Calculations on monoclinic Sr₄RhPt [No. 15] with r²SCAN (remark: metallic, and in good metals electrons carry most of the heat) yield a bulk-to-shear modulus ratio of 2.36, a P-wave velocity V_P of 2.98 km/s, a transverse sound velocity of 1.55 km/s, a mean acoustic wave velocity of 1.73 km/s, a θ_Debye of 162 K and a lower limit of lattice thermal conductivity of 0.33 W/mK.